Computed values

At the HSE level, dicalcium diborate (P2₁/c) shows a calculated VBM–CBM gap of 6.6 eV.
At the HSE level, RhGaCa₂O₅ (Cmc2₁) shows a calculated VBM–CBM gap of 3.3 eV.
At the HSE level, Ni₄Co₄N (I4/mmm) (uniaxial [001] strain of +1.2%) shows a calculated VBM–CBM gap of 0.0 eV.
According to HSE, Y2GeTe (R-3m) has a calculated VBM–CBM gap of 0.0 eV.
At the r²SCAN level, IrRh₂YC (P4/mmm) shows a calculated VBM–CBM gap of 0.0 eV.
According to HSE, CoMgF₆ (R-3) has a calculated VBM–CBM gap of 3.7 eV.
At the r²SCAN level, V3CoN (Cmcm) shows a calculated VBM–CBM gap of 0.0 eV.
According to LAK, Sc₄SSeTe₄ (Pm) has a calculated VBM–CBM gap of 1.0 eV.
According to HSE, La₃SbI₃ (I4₁32) has a calculated VBM–CBM gap of 0.0 eV.
According to r2SCAN+rVV10, CuLaTeS (R-3m) has a calculated VBM–CBM gap of 1.0 eV.
At the HSE level, ZrAgGa2 (P4/mmm) (at 1.5 GPa) shows a calculated VBM–CBM gap of 0.0 eV.
According to G0W0 with spin-orbit coupling, BaCdSnTe4 (Ama2) has a calculated VBM–CBM gap of 1.5 eV.